Compound  Symmetry  Functional  E_form [eV/atom]
PuRaS3  No. 62  r²SCAN+rVV10  -2.08
InGa7Sb8  F-43m  r²SCAN+rVV10  -0.20